Y2Bi4S9 [P-3c1] by r²SCAN+rVV10 => bulk modulus 69 GPa
BaCaPdSi3 [Fmmm] by r2SCAN => spectral reflectance R(λ) at 450 nm 37 %, spectral reflectance R(λ) at 550 nm 35 %, spectral reflectance R(λ) at 633 nm 41 %, spectral reflectance R(λ) at 650 nm 42 %
Ag2InGaO4 [P-3m1], interstitial H by HSE06 => ε(+/0) − E_v 1.70 eV, E_c − ε(+/0) 0.05 eV
Ba2V3F10 [C2/m] by r²SCAN+U => ΔH_f -3.49 eV/atom
CuU3O10 [P-1] by r2SCAN => density of states effective mass for electrons 14 m_0, N_C (300 K) 1.3e+21 cm^-3, E(next same-spin CB) − E(lowest CB) 0.01 eV, hole mass 6.0 m_0, valence-band density-of-states effective mass 5.8 m_0, valence band effective density of states N_v at 300 K 3.5e+20 cm^-3
Sc3AsP [Pmmn] by r2SCAN => bare plasma frequency ω_pl 2.27 eV, √⟨v_F²⟩ 2.73 ×10⁵ m/s, ρ_0λ product 26.8 ×10⁻¹⁶ Ω m², lowest plasma frequency ω_p 1.81 eV, maximum Drude plasma frequency 2.86 eV, resistivity × MFP along the best axis 16.6 ×10⁻¹⁶ Ω m²
La2V2N5 [P1] by r2SCAN => calculated minimum direct band gap 0.51 eV
La3AgAu3 [Imm2] by r2SCAN => spectral extent of optical hyperbolicity 0.00 eV, mean imaginary part of the interband dielectric function from 800 to 2500 nm 44